Sr3YRhO6 (space group #167) by r2SCAN meta-GGA -> combined compliance S11 + S12 (0 K) 4.51 1/TPa, s13(0 K) -1.16 1/TPa, s33(0 K) 4.41 1/TPa